Calculated properties

HfZrCu₂Si₄ (space group No. 99) / DFT-PBE / unit-cell volume: 123.6 Å³ / number of formula units Z: 1
Hf₆ZrSnO₁₆ (space group No. 38) / DFT-r2SCAN / unit-cell volume: 532.2 Å³ / number of formula units Z: 2 / volume per atom: 11.09 Å³